Computed values

Calculations on CdSnSSe (R3m) with optB88-vdW yield a unit cell volume (hexagonal axes) of 299.4 Å³ and a number of formula units Z of 3.